DFT results

compound & symmetry & case & method & remark & result & expt. \\
\hline
HfZr2Ni2Pd2As4 & Pm & - & DFT-r2SCAN & - & principal component of the electric field gradient at the hafnium site -7.73 ×10²¹ V/m²; EFG asymmetry parameter η at the Hf site 0.51; magnitude of the Hf quadrupole coupling constant 630 MHz; max. NQR freq. (Hf) 131 MHz & - \\
Y12Co6Ni & Im-3, #204 & - & DFT-r2SCAN & - & relative change in magnetic moment per unit volumetric strain, (dM/M)/(dV/V) 3.90; bulk modulus B 48.3 GPa & - \\
Mn3GaN (manganese gallium nitride) & Pm-3m, #221 & - & r²SCAN + spin-orbit coupling & - & MAE density -0.57 MJ/m³; magnetocrystalline energy -0.075 meV per magnetic atom; spin-only saturation magnetization μ₀M_s 0.65 T & - \\
β-silicon nitride-type Si3N4(10−10) covered by Ni(001) & - & - & r²SCAN+rVV10 with HSE06 band edges & - & ΦBn 3.68 eV & - \\
BiMnGaO5 & Pbam & - & r²SCAN+U & - & Pugh's ductility index (B/G) 2.16; vl 6.16 km s⁻¹; speed of sound (transverse waves) 3.29 km s⁻¹; average speed of sound 3.68 km s⁻¹; Debye temperature TD 485 K; κ_min 1.4 W/m-K & - \\
Mg(IO3)2 & P21 & - & DFT-r2SCAN & - & E_hull 0.0 meV atom⁻¹; crystal binding energy relative to isolated atoms 3.34 eV/atom; calculated density 4.62 g/cc; formation energy with SOC -0.964 eV/atom & - \\
Na11Zn2O8 & Pmm2, #25 & - & DFT-r2SCAN & - & computed E_gap 0.0 eV & - \\
P6/mmm CoSn(10-10) on P-4m2 AlInP2(001) [zincblende (100)] & - & - & r²SCAN+rVV10 & - & minimum atom–atom distance between film and substrate 2.21 Å; interface dipole (ID) 0.03 eV & - \\
RhSn2 & Cmce, #64 & - & HSE12 & - & computed E_gap 0.0 eV & RhSn2 (C16, I4/mcm): band gap = 0 eV (a metal, no gap) \\
Ta3Ir4Ga & Pmmm, #47 & - & DFT-r2SCAN & - & DOS at EF 0.60 per eV per atom & - \\
MnRu5 & Amm2, #38 & - & PBEsol+DMFT & - & largest paramagnetic-state d-shell local moment at long times 0.702 Bohr magnetons; maximum instantaneous local moment of a d shell 2.268 Bohr magnetons; quasiparticle mass renormalisation 1.364 & - \\
Zn2SnGeN4 & I-4 & at 300 K & DFT-r2SCAN & - & lattice thermal conductivity (κl) along [100] 45 W/m-K; lattice thermal conductivity along the b axis 45 W/m-K; lattice thermal conductivity along the c axis 47 W/m-K & - \\
BaHgZnF6 & P312 & - & DFT-r2SCAN & - & E_hull 58 meV atom⁻¹; crystal binding energy relative to isolated atoms 3.78 eV/atom; calculated density 5.52 g/cc; formation energy with SOC -2.747 eV/atom & - \\
Ag5InSn2 & I4/mmm & - & DFT-r2SCAN & - & dip position in the reflection spectrum 550 nm; R at the reflectance dip 69 % & - \\
PbFeGe3O7(OH)2·H2O & P21/m & - & r²SCAN+U shifted to the HSE06 gap & - & static refractive index n(0) 1.88; high-frequency dielectric constant 3.53; optical constant n at 589 nm 1.92; optical birefringence (λ → ∞) 0.027; birefringence at 589 nm 0.034; reciprocal dispersive power 32 & - \\
Cd5ZnSSe5 & R3, #146 & +0.5% biaxial strain in the (0001) plane & HSE12s & - & computed E_gap 1.9 eV & - \\
TlAlPAs & P-4m2, #115 & - & PET-MAD-S 1.6 (machine-learned potential) & - & enthalpy of formation -0.3 eV/atom & - \\
AlSnTe & C2/m, #12 & - & rVV10 & - & K0 27 GPa & - \\
Pb5ZnSe6 & C2/m & - & DFT-HSE06 & - & enthalpy of formation -0.6 eV/atom & - \\
Y3Fe4Ge2Si4 & Cmmm, #65 & - & DFT-r2SCAN & - & calculated density 5.71 g/cc; crystal binding energy relative to isolated atoms 4.98 eV/atom; density of states at the Fermi level 0.344 per eV per atom & - \\
MgAl2TeO6 & C2/c, #15 & - & DFT-r2SCAN & - & constant-volume specific heat (Cv, 298 K) 0.581 J/(g K) & - \\
Ba2In17 & R-3m, #166 & - & DFT-r2SCAN & - & Ba 5p PDOS per atom integrated over occupied states 6.0; occupied Ba 5p band center relative to the Fermi level -14.53 eV; In 5s PDOS per atom integrated over occupied states 1.3; occupied In 5s band center relative to the Fermi level -4.78 eV; In 5p PDOS per atom integrated over occupied states 1.9; occupied In 5p band center relative to the Fermi level -3.38 eV & - \\
Na2CoPt2O6 & C2/m, #12 & - & r²SCAN+U & - & Co 3d PDOS per atom integrated over occupied states 7.2; centroid of the occupied Co 3d PDOS (E_VBM = 0) -2.47 eV; Pt 5d PDOS per atom integrated over occupied states 7.7; centroid of the occupied Pt 5d PDOS (E_VBM = 0) -3.68 eV; O 2p PDOS per atom integrated over occupied states 5.0; centroid of the occupied O 2p PDOS (E_VBM = 0) -3.70 eV & - \\
CmS2Br2 & C2/m, #12 & - & r²SCAN+rVV10 shifted to the HSE06 gap & - & nb(589 nm) 2.09; refractive index at 27° from [001] at a wavelength of 589 nm 2.16; 589 nm refractive index along an indicatrix axis inclined at 46° to a 2.29 & - \\
SrAg2In & Pnma, #62 & - & DFT-r2SCAN & - & ε″ (interband, 0.5 eV) 43; ε″ (interband, 0.75 eV) 37; ε″ (interband, 1 eV) 53; ε″ (interband, 1.25 eV) 37; ε″ (interband, 1.5 eV) 29; ε″ (interband, 2 eV) 19 & - \\
(21-31)-oriented Y6ZrO12 surface & R-3, #148 & outermost layer 3 O, subsurface O & DFT-r2SCAN & - & specific surface energy 0.9 J/m2 & - \\
LaTaON2 & Fmmm & (001) surface, ending in LaN over TaON, from the bulk band edges & DFT-r2SCAN & - & surface IP 2.8 eV & - \\
Na2ZnGe2S6 & Cc, #9 & - & DFT-r2SCAN & signs depend on the cell's orientation & bare electronic contribution to r62 1.12 pm/V; bare electronic contribution to r21 1.02 pm/V; bare electronic contribution to r11 0.76 pm/V; bare electronic contribution to r13 -0.54 pm/V; bare electronic contribution to r51 -0.51 pm/V; bare electronic contribution to r53 -0.62 pm/V & - \\
Pt4MgGa5 & Cm, #8 & +2% uniaxial strain along [001], other dimensions held & MS-B86bl & - & computed E_gap 0.0 eV & - \\
NaMgTeI & P3m1, #156 & - & r²SCAN+rVV10 & - & magnitude of the Mg quadrupole coupling constant 0.536 MHz; max. NQR freq. (Mg) 0.161 MHz; principal component of the electric field gradient at the tellurium site -9.29 ×10²¹ V/m²; EFG asymmetry parameter η at the Te site 0.00; principal component of the electric field gradient at the iodine site 22.1 ×10²¹ V/m²; EFG asymmetry parameter η at the I site 0.00 & - \\
Al6AsSb5 & Pmm2, #25 & - & PET-MAD-S 1.6 (machine-learned potential) & - & enthalpy of formation -0.3 eV/atom & - \\
CaAuZn2 & - & (010) film, about 10 Å thick (on the ordered crystal's own axes), with Li for the outermost Ca & DFT-r2SCAN & - & vacuum work function 3.7 eV & - \\